Computed values

At the PBEsol level, orthorhombic Ni3Pd2PtCo2 (Pmm2, orthorhombic) shows a unit cell volume of 97.43 Å³ and a number of formula units Z of 1.

At the CHGNet 0.3.0 (machine-learned potential) level, rhombohedral CoGaF6 (R-3, rhombohedral) shows a unit cell volume (hexagonal axes) of 298.5 Å³, a number of formula units Z of 3 and a volume per atom of 12.44 Å³.